Computed values

[r2SCAN meta-GGA] Na₂Sn₃GeTe₆ (C2/m, No. 12): mean distance between the sodium site and the 6 closest atoms = 3.158 angstrom